{"formula": "Ta2LiCN2", "sg": "P-3m1", "xc": "PBE", "net moment [μB/formula unit]": 0.00}
{"formula": "Pt2BaO4", "sg": "I41/a", "xc": "r²SCAN", "net moment [μB/formula unit]": 0.00}
{"formula": "Al5Mn3", "sg": "P4/mmm", "xc": "PBEsol", "remark": "other calculations of this phase find no net moment", "net moment [μB/formula unit]": 3.72}
{"formula": "lead iodate", "sg": "C2/c", "xc": "PBE", "net moment [μB/formula unit]": 0.00}
{"formula": "Pb5Sn3Ca4Eu2", "sg": "C2", "xc": "HSE06", "remark": "another spin order may be lower", "net moment [μB/formula unit]": 14.10}
{"formula": "RuSr2H6", "sg": "Fm-3m", "xc": "r²SCAN", "net moment [μB/formula unit]": 0.00}
{"formula": "Ni2CuTeO6", "sg": "C2/m", "xc": "r²SCAN", "net moment [μB/formula unit]": 0.00}
{"formula": "MnCdTe2", "sg": "Pmm2", "xc": "HSE06", "remark": "not the ground state", "net moment [μB/formula unit]": 5.0}
{"formula": "Ni2Po2Cl", "sg": "R-3m", "xc": "r²SCAN", "net moment [μB/formula unit]": 0.00}
{"formula": "Na6Ni5Mn6O23", "sg": "P1", "xc": "r²SCAN+U", "net moment [μB/formula unit]": 4.0}
{"formula": "MnRuKAs2", "sg": "I-4m2", "xc": "PBEsol", "remark": "another spin order may be lower", "net moment [μB/formula unit]": 2.35}
{"formula": "GaRu3Cr2", "sg": "P4/mmm", "xc": "PBEsol", "remark": "another spin order may be lower", "net moment [μB/formula unit]": 3.05}
{"formula": "Cu2Sb-type MnAlGe", "sg": "P4/nmm", "xc": "r²SCAN+rVV10", "net moment [μB/formula unit]": 2.35}
{"formula": "Pt2Ni5", "sg": "P4/mmm", "xc": "r²SCAN", "net moment [μB/formula unit]": 4.89}
{"formula": "orthorhombic palladium disulfide", "xc": "r²SCAN+rVV10", "net moment [μB/formula unit]": 0.00}
{"formula": "Co5CuAl6", "sg": "Cmmm", "xc": "r²SCAN", "remark": "other calculations of this phase find no net moment", "net moment [μB/formula unit]": 2.59}